Computed values

* KAgSn2Br6 [P1, #1]: r²SCAN+rVV10 mean Bader basin volume (K) 22.0 Å³, mean Bader basin volume (Ag) 21.5 Å³, mean Bader basin volume (Sn) 26.1 Å³, mean Bader basin volume (Br) 36.6 Å³
* C13H10ClN3O3 [P-1, #2]: r²SCAN+rVV10 volume 10 Å³/atom
* zinc-blende GaN [F-43m], -0.8% uniaxial strain along [110]: DFT-PBEsol density 6.134 g/cm³, mean distance to the nearest neighbour 1.944 Å, shortest distance from N to its first shell of neighbours 1.944 Å, longest distance from N to its first shell of neighbours 1.947 Å, mean transverse strain 0.206 %; vs experiment: unstrained GaN (zincblende, F-43m): density 6.095 g/cm³
* Sr2TcO3N [Cmcm]: DFT-r2SCAN mean Bader charge (Sr) 1.58 e, mean Bader charge (Tc) 2.04 e, mean Bader charge (O) -1.34 e, mean Bader charge (N) -1.20 e
* Ca2Ni3AlGe4 [P-4m2, #115]: DFT-r2SCAN formation energy -0.5 eV/atom
* AgV4S8 [F-43m, #216]: DFT-r2SCAN interband ε2 (0.5 eV) 8.7, interband ε2 (0.75 eV) 19, interband ε2 (1 eV) 8.7, interband ε2 (1.25 eV) 16, interband ε2 (1.5 eV) 12, interband ε2 (2 eV) 9.9
* AgSO4 [P-1, #2]: DFT-r2SCAN volume 14 Å³/atom
* CuRuO4 [Pnc2, #30]: DFT-r2SCAN formation energy -0.8 eV/atom